First-principles data

[r²SCAN+U and HSE06] NiCoV4O12 (P1): maximum longitudinal piezoelectric coefficient e33* = 0.08 C/m², highest longitudinal piezoelectric charge constant d = 0.9 pC/N, max. shear d coefficient = 1.7 pC/N, unsigned hydrostatic piezo coefficient dh = 0.5 pC/N, maximum longitudinal piezoelectric voltage coefficient = 10.4 mV m/N, max. coupling kt² = 0.1 %
[DFT-r2SCAN] tetragonal MnAlSi (I4mm, tetragonal): maximum longitudinal piezoelectric coefficient e33* = 2.07 C/m², highest longitudinal piezoelectric charge constant d = 8.3 pC/N, max. shear d coefficient = 8.9 pC/N, unsigned hydrostatic piezo coefficient dh = 4.0 pC/N, maximum longitudinal piezoelectric voltage coefficient = 24.3 mV m/N, max. coupling kt² = 4.1 %
[r²SCAN+U and HSE06] orthorhombic TbNi(SO₄)(OH)₃ (P2₁2₁2₁, orthorhombic): maximum longitudinal piezoelectric coefficient e33* = 0.11 C/m², highest longitudinal piezoelectric charge constant d = 1.6 pC/N, max. shear d coefficient = 3.9 pC/N, unsigned hydrostatic piezo coefficient dh = 0.0 pC/N, maximum longitudinal piezoelectric voltage coefficient = 24.0 mV m/N, max. coupling kt² = 0.2 %
[r²SCAN+rVV10 and r²SCAN] triclinic SrAg₂SiSe₃S (P1, triclinic): maximum longitudinal piezoelectric coefficient e33* = 0.41 C/m², highest longitudinal piezoelectric charge constant d = 11.2 pC/N, max. shear d coefficient = 15.4 pC/N, unsigned hydrostatic piezo coefficient dh = 3.0 pC/N, maximum longitudinal piezoelectric voltage coefficient = 82.4 mV m/N, max. coupling kt² = 1.7 %
[r²SCAN+U and HSE06] tetragonal BiCrTiO₆ (P4₂nm, tetragonal): maximum longitudinal piezoelectric coefficient e33* = 0.78 C/m², highest longitudinal piezoelectric charge constant d = 3.6 pC/N, max. shear d coefficient = 8.2 pC/N, unsigned hydrostatic piezo coefficient dh = 2.0 pC/N, maximum longitudinal piezoelectric voltage coefficient = 16.1 mV m/N, max. coupling kt² = 0.9 %
[DFT-r2SCAN] hexagonal AgCuGa₂O₄ (P6̄m2, hexagonal): maximum longitudinal piezoelectric coefficient e33* = 0.01 C/m², highest longitudinal piezoelectric charge constant d = 0.1 pC/N, max. shear d coefficient = 0.1 pC/N, unsigned hydrostatic piezo coefficient dh = 0.0 pC/N, maximum longitudinal piezoelectric voltage coefficient = 0.6 mV m/N, max. coupling kt² = 0.0 %
[r²SCAN+U and HSE06] tetragonal MgFeCrO₄ (P4₁22, tetragonal): maximum longitudinal piezoelectric coefficient e33* = 0.00 C/m², highest longitudinal piezoelectric charge constant d = 0.0 pC/N, max. shear d coefficient = 0.3 pC/N, unsigned hydrostatic piezo coefficient dh = 0.0 pC/N, maximum longitudinal piezoelectric voltage coefficient = 0.0 mV m/N, max. coupling kt² = 0.0 %
[DFT-r2SCAN] trigonal Y₃Ga₅SiO₁₄ (P3, trigonal): maximum longitudinal piezoelectric coefficient e33* = 1.52 C/m², highest longitudinal piezoelectric charge constant d = 26.6 pC/N, max. shear d coefficient = 52.8 pC/N, unsigned hydrostatic piezo coefficient dh = 4.9 pC/N, maximum longitudinal piezoelectric voltage coefficient = 102 mV m/N, max. coupling kt² = 5.4 %